Calculated properties

Hf3PtS2Se6 (space group No. 10) / HSE06+D3 / unit cell volume (Z = 1) 287.0 Å³
Zr3GeO8 (space group I-42m) / rigid-ion Morse (force field) / unit cell volume (24 atoms) 265.9 Å³
Pb3HgS4 (space group No. 166) / DFT-PBE / unit cell volume (hexagonal axes) 615.0 Å³ / number of formula units Z 3
CsCl-type TlBr (space group Pm-3m) / DFT-r2SCAN / unit cell volume (2 atoms) 63.64 Å³